r²SCAN+rVV10 predicts that C in P6_3/mmc, no. 194 has a DOS at the Fermi level of 0.013 per eV per atom.